Simulation summary

LaZn2Si2 (space group I4/mmm) / DFT (r2SCAN) / cell volume (10 atoms): 186.3 Å³ / volume per atom: 18.63 Å³
Mn2PdNi5 (space group Pmmm) / DFT (PBEsol) / cell volume (Z = 1): 91.10 Å³ / volume per atom: 11.39 Å³
ZnNi2O4 (space group Imma) / DFT (PBEsol) / cell volume (Z = 4): 272.1 Å³
TaV5N6 (space group P-62m) / DFT (PBEsol) / cell volume: 104.6 Å³ / number of formula units Z: 1
SnSi2O6 (space group C2) / DFT (PBEsol) / cell volume: 254.7 Å³ / number of formula units Z: 2
TaNbPt2 (space group C2/m) / PET-MAD-S 1.6 (machine-learned potential) / cell volume: 259.4 Å³ / number of atoms in the cell: 16
InZrSbO6 (space group P42nm) / r²SCAN+rVV10 / cell volume: 223.0 Å³ / number of atoms in the cell: 18 / volume per atom: 12.39 Å³
HfTi5Cr6Ge6 (space group Amm2) / DFT (r2SCAN) / cell volume (Z = 2): 551.5 Å³